Computed values

mBEEF gives ZrCuAg in I4mm a unit-cell volume (6 atoms) of 102.0 Å³.
r2SCAN predicts that SrPtIn in Pnma has a unit-cell volume (12 atoms) of 294.0 Å³.
GFN1-xTB (tight binding) gives In6P5As in C222 a unit-cell volume of 643.8 Å³ and a number of atoms in the cell of 24.
r2SCAN predicts that Co2Ni3Cu in P4/mmm has a unit-cell volume of 64.25 Å³ and a number of atoms in the cell of 6.
r2SCAN gives RbBaI3 in R-3 a unit-cell volume (hexagonal axes, Z = 6) of 1682 Å³.
r2SCAN gives TiMo in Pmmn a unit-cell volume (Z = 4) of 128.7 Å³.
r2SCAN predicts that ZrAuGa in F-43m has a unit-cell volume (12 atoms) of 245.9 Å³.
PET-OMAD-S (machine-learned potential) gives GaP in R-3m a unit-cell volume (hexagonal axes, 12 atoms) of 241.3 Å³.
PBEsol predicts that AgAuO in Cmme has a unit-cell volume of 205.2 Å³, a number of formula units Z of 4 and a volume per atom of 17.10 Å³.
r2SCAN+D4 predicts that SBr4 in P-43m has a unit-cell volume of 689.2 Å³ and a number of formula units Z of 4.
PBE predicts that Mg2PCl in R3m has a unit-cell volume (hexagonal axes) of 311.1 Å³ and a number of atoms in the cell of 12.
PBE gives Lu2PN in P4/mmm a unit-cell volume (4 atoms) of 70.12 Å³.
RPBE gives ZnCdTe2 in P-4m2 a unit-cell volume of 136.7 Å³ and a number of formula units Z of 1.
PET-OMat-S+D3(BJ) (machine-learned potential) predicts that Mg2Zn2SSe3 in P3m1 has a unit-cell volume of 186.9 Å³ and a number of formula units Z of 1.
r2SCAN gives Cu2AgGa in Pmmn a unit-cell volume of 110.5 Å³ and a number of atoms in the cell of 8.
r2SCAN+rVV10 gives Y2ScSb2 in P4/mbm a unit-cell volume (10 atoms) of 264.7 Å³.